First-principles data

Q: What does r²SCAN with spin–orbit coupling give for MoNi2Rh2 in C2/m?
A: The spin contribution to the magnetization is 0.16 T.

Task: estimate the r²SCAN with spin–orbit coupling result for Ni9Zn2Al in P4/mmm.
Answer: spin contribution to the magnetization 0.34 T

Q: What does r²SCAN with spin–orbit coupling give for MgMnNiRh in F-43m, cubic?
A: The spin contribution to the magnetization is 0.98 T.

Task: estimate the r²SCAN with spin–orbit coupling result for CsScVI6 in P312, trigonal.
Answer: spin contribution to the magnetization 0.09 T